According to r2SCAN+rVV10, amorphous Si56Zr24Al20 oxynitride with 50% N (remark: a learned potential made the glass) has a Cahill-Pohl lower limit to the thermal conductivity at 300 K of 1.3 W/mK, a Cahill–Pohl κ_min in the high-temperature limit of 1.7 W/mK, a longitudinal sound velocity vl of 7.54 km/s and a transverse sound speed cT of 4.18 km/s.